DFT results

With r²SCAN+rVV10, we obtain for PtGeS4 (#12) (for T = 300 K) a frequency at which the normalised accumulated lattice thermal conductivity for 100 nm crystallites reaches 50% of 86 cm^-1 and a frequency at which the normalised accumulated lattice thermal conductivity for 100 nm crystallites reaches 90% of 165 cm^-1. With r²SCAN+U, we obtain for MgFeCrO4 (Imma) (at 600 K) a frequency at which the normalised accumulated lattice thermal conductivity for 100 nm crystallites reaches 50% of 107 cm^-1 and a frequency at which the normalised accumulated lattice thermal conductivity for 100 nm crystallites reaches 90% of 288 cm^-1. Calculations on celsian (barium aluminosilicate) (for T = 600 K) with r²SCAN yield a frequency at which the normalised accumulated lattice thermal conductivity for 100 nm crystallites reaches 50% of 84 cm^-1 and a frequency at which the normalised accumulated lattice thermal conductivity for 100 nm crystallites reaches 90% of 563 cm^-1. Calculations on CdI2-type magnesium iodide (for T = 300 K) with r²SCAN+rVV10 yield a frequency at which the normalised accumulated lattice thermal conductivity for 100 nm crystallites reaches 50% of 50 cm^-1 and a frequency at which the normalised accumulated lattice thermal conductivity for 100 nm crystallites reaches 90% of 86 cm^-1. Calculations on Ba2MgGa2P4 (C2/m) (at 300 K) with r²SCAN yield a frequency at which the normalised accumulated lattice thermal conductivity for 100 nm crystallites reaches 50% of 57 cm^-1 and a frequency at which the normalised accumulated lattice thermal conductivity for 100 nm crystallites reaches 90% of 190 cm^-1. With r²SCAN, we obtain for IrP2O7 (P-1) (at 300 K) a frequency at which the normalised accumulated lattice thermal conductivity for 100 nm crystallites reaches 50% of 76 cm^-1 and a frequency at which the normalised accumulated lattice thermal conductivity for 100 nm crystallites reaches 90% of 193 cm^-1. Calculations on GeSiSe3 (#12) (for T = 300 K) with r²SCAN+rVV10 yield a frequency at which the normalised accumulated lattice thermal conductivity for 100 nm crystallites reaches 50% of 67 cm^-1 and a frequency at which the normalised accumulated lattice thermal conductivity for 100 nm crystallites reaches 90% of 139 cm^-1. With r²SCAN+U, we obtain for Ni2Sc2O7 (#227) (for T = 300 K) a frequency at which the normalised accumulated lattice thermal conductivity for 100 nm crystallites reaches 50% of 125 cm^-1 and a frequency at which the normalised accumulated lattice thermal conductivity for 100 nm crystallites reaches 90% of 383 cm^-1. Calculations on BaSrV4N8 (P-31m) (at 600 K) with r²SCAN yield a frequency at which the normalised accumulated lattice thermal conductivity for 100 nm crystallites reaches 50% of 77 cm^-1 and a frequency at which the normalised accumulated lattice thermal conductivity for 100 nm crystallites reaches 90% of 601 cm^-1. Calculations on perovskite dysprosium orthogallate (for T = 600 K) with r²SCAN yield a frequency at which the normalised accumulated lattice thermal conductivity for 100 nm crystallites reaches 50% of 74 cm^-1 and a frequency at which the normalised accumulated lattice thermal conductivity for 100 nm crystallites reaches 90% of 342 cm^-1. With r²SCAN, we obtain for Cu2ZnSnSe2S2 (#42) (for T = 300 K) a frequency at which the normalised accumulated lattice thermal conductivity for 100 nm crystallites reaches 50% of 49 cm^-1 and a frequency at which the normalised accumulated lattice thermal conductivity for 100 nm crystallites reaches 90% of 94 cm^-1. Calculations on FeSeS (#31) (for T = 600 K) with r²SCAN yield a frequency at which the normalised accumulated lattice thermal conductivity for 100 nm crystallites reaches 50% of 134 cm^-1 and a frequency at which the normalised accumulated lattice thermal conductivity for 100 nm crystallites reaches 90% of 255 cm^-1.